Computed values

When Sn2SeTe in R-3m is calculated with vdW-DF-cx, the volume of the conventional unit cell (hexagonal axes, 12 atoms) is 355.0 Å³.
We ran r2SCAN+U+rVV10 on FeOsCl8 in P2/c and found that its volume of the conventional unit cell is 480.2 Å³, its number of atoms in the cell is 20 and its volume per atom is 24.01 Å³.
When Pt₃Ge in C2/m is calculated with PBE, the volume of the conventional unit cell (Z = 4) is 252.4 Å³.
We ran PBEsol on TaGe in I-4m2 and found that its volume of the unit cell (4 atoms) is 69.94 Å³.
When CsNa₂RhCl₆ in R-3 is calculated with PBEsol, the unit-cell volume (hexagonal axes, 30 atoms) is 905.2 Å³.
When PbCdS₂ in P3m1 is calculated with rSCAN, the conventional cell volume (Z = 1) is 119.1 Å³.
When Zr₂AsPTeSe in Cm is calculated with r2SCAN, the volume of the conventional unit cell (Z = 2) is 254.7 Å³.
When Hf9Pd4Pt in P4/mmm is calculated with r2SCAN, the unit-cell volume (14 atoms) is 268.5 Å³.
When ScZrIr₂ in Cmmm is calculated with optB88-vdW, the cell volume V is 139.7 Å³, the number of atoms in the cell is 8 and the volume per atom is 17.46 Å³.
When α-V₂O₅ is calculated with r2SCAN, the cell volume (Z = 2) is 178.4 Å³.
We ran PBE on NaPb in P4/mmm and found that its conventional cell volume is 58.10 Å³, its number of formula units Z is 1 and its volume per atom is 29.05 Å³.
We ran MACE-MPA-0 (machine-learned potential) on CdHg₂Se₃ in C2 (remark: doubtful: it relaxed to a cell whose proportions differ from the given one's by over 8%) and found that its cell volume V is 352.6 Å³, its number of formula units Z is 2 and its volume per atom is 29.38 Å³.